Simulation summary

amorphous CoFeNb alloy (atomic ratio Co:Fe:Nb = 65:22:13)
functional: DFT-r2SCAN
remark: a learned potential made the glass; some cells are partly ordered
phonon contribution to the entropy at 300 K: 3.68 k_B per atom
zero-point energy per atom: 35.1 meV atom⁻¹

a-GeS (atomic ratio Ge:S = 44:56)
functional: r2SCAN+rVV10
remark: a learned potential made the glass
phonon contribution to the entropy at 300 K: 3.88 k_B per atom
zero-point energy per atom: 38.3 meV atom⁻¹

a-Zn19.3In13.2Ga11.4O56.1
functional: r2SCAN+rVV10
remark: a learned potential made the glass
phonon contribution to the entropy at 300 K: 2.66 k_B per atom
zero-point energy per atom: 61.8 meV atom⁻¹

a-Zn26.2In19O54.8
functional: r2SCAN+rVV10
remark: a learned potential made the glass
phonon contribution to the entropy at 300 K: 2.79 k_B per atom
zero-point energy per atom: 58.0 meV atom⁻¹